Calculated properties

r²SCAN + SOC predicts that Sr<sub>2</sub>MgHfS<sub>5</sub> (Cmc2<sub>1</sub>, orthorhombic) has a valence-band spin splitting Δ<sub>v</sub> of 0.00 meV, a coefficient α of the SOC-induced valence-band spin splitting of 0.05 eV Å and a spin splitting Δ<sub>CB</sub> of 0.00 meV.